DFT results

At the r2SCAN level, cubic Ta4C3N (Pm-3m, no. 221) shows a conventional cell volume of 87.84 Å³ and a number of formula units Z of 1.